[r2SCAN meta-GGA] LiCu3Ti5O6 (I4mm) (remark: the magnetic order is undecided): total moment μ_tot = 0.00 μB per formula unit
[r2SCAN+U] Mn2ZrTaO8 (manganese zirconium tantalum oxide) (Cmmm): total moment μ_tot = 0.00 μB per formula unit
[r2SCAN+rVV10] Lu2SnO5 (Cmcm): total magnetic moment = 0.00 μB per formula unit
[DFT-LDA] VPt2S6 (vanadium platinum sulfide) (C2/m) (remark: another spin order may be lower): magnetic moment per formula unit = 1.11 μB
[PBE+U] Li2MnO2 (P-3m1) (remark: other calculations of this phase find no net moment): total moment μ_tot = 5.0 μB per formula unit
[GGA-PBEsol] RuAs (ruthenium arsenide) (Pnma): magnetic moment per formula unit = 0.00 μB
[GGA-PBEsol] Ti3Co2Cu2 (I4/mmm) (remark: doubtful; another spin order may be lower): total spin moment = 0.69 μB/formula unit
[r2SCAN meta-GGA] ScNi2Si3 (I4/mmm): total magnetic moment per formula unit = 0.35 μB